Simulation summary

Li2RuBr6 (P-31m) by r2SCAN+rVV10 → distance to the convex hull 0.0 meV per atom, energy of cohesion 3.06 eV per atom, density 4.40 g/cm^3
MgHgTeSe (R3m) by perturbation theory (r2SCAN) → ε_∞ used in AMSET 7.7